First-principles data

mBEEF predicts that Ge substituting for O in α-Ga2O3 (space group R-3c) (1 in 24) (remark: doubtful: it includes the strain energy of another functional's geometry) has a substitution energy E_sub of 8.14 eV.
HSE06 gives Cd substituting for V in zircon-type LuVO4 (space group I41/amd) (1 in 6) a substitution energy E_sub of 13.34 eV.
PET-MAD-S 1.6 (machine-learned potential) gives Mg incorporated on the In sublattice (site 1 of 2) in Ca2In3 (space group Fdd2) (1 in 18) a substitution energy E_sub of 0.54 eV.
HSE06 predicts that Sb substituting for P in CaAuP (space group P63/mmc) (1 in 8) (remark: doubtful: it includes the strain energy of another functional's geometry) has a substitution energy E_sub of 0.43 eV.
optPBE-vdW gives Sb substituting for Te (site 2 of 4) in Te (space group P212121) (1 in 32) (remark: doubtful: it includes the strain energy of another functional's geometry) a substitution energy E_sub of 0.38 eV.
PBEsol predicts that Mn substituting for Mo in Ti2MoPd (space group P4/mmm) (1 in 8) has a substitution energy E_sub of -0.14 eV.
LDA gives vanadium incorporated on the Mo sublattice (next to 2 S and 4 Te) in TiMo3S2Te6 (space group Pm) (1 in 6) (remark: doubtful: it includes the strain energy of another functional's geometry) a substitution energy E_sub of -0.10 eV.
r²SCAN+D3(BJ) predicts that Mg incorporated on the Si sublattice in orthorhombic silicon disulfide (space group Ibam) (1 in 12) has a substitution energy E_sub of 1.93 eV.
r²SCAN+D3(BJ)-ATM gives S incorporated on the O sublattice (next to 3 Lu) in La2LuScO6 (space group P-6m2) (1 in 24) a substitution energy E_sub of 3.17 eV.
r2SCAN predicts that Ni incorporated on the Mn sublattice in Heusler MnRh2Al (1 in 8) has a substitution energy E_sub of 0.86 eV.
r2SCAN predicts that Tl incorporated on the Cd sublattice in CdZn2Te3 (space group Cc) (1 in 6) has a substitution energy E_sub of 1.39 eV.
r²SCAN+rVV10 gives Br substituting for S in Ni5GeS2 (space group I4/mmm) (1 in 8) (remark: doubtful: the cells may be in different spin or electronic states, so their differences needn't come from the stated change) a substitution energy E_sub of 0.56 eV.
r2SCAN predicts that Bi substituting for Si in PtSi2 (space group Pnnm) (1 in 16) has a substitution energy E_sub of 0.97 eV.
PBEsol predicts that Li substituting for Pt in PtTe (space group P63/mmc) (1 in 16) has a substitution energy E_sub of -1.11 eV.
r²SCAN+SOC predicts that Sc substituting for Zr (13-fold site) in Co2Zr3Si4 (space group C2/m) (1 in 9) has a substitution energy E_sub of 0.01 eV.
LDA predicts that Zr incorporated on the Nb sublattice in half-Heusler NbCoGe (1 in 8) (remark: doubtful: it includes the strain energy of another functional's geometry) has a substitution energy E_sub of 0.00 eV.